Simulation summary

According to HSE06, N on Se's site in In2TeSe4 (I4/m) has an ε(1+/0) − Ev of 0.30 eV, an Ec − ε(1+/0) of 1.75 eV, an ε(0/1−) − Ev of 0.73 eV and an Ec − ε(0/1−) of 1.32 eV.
At the r2SCAN+U+rVV10 level, CdCl2-type nickel(II) iodide shows a Ni-projected ⟨ωph⟩ of 146 cm⁻¹ and an I-projected ⟨ωph⟩ of 92 cm⁻¹.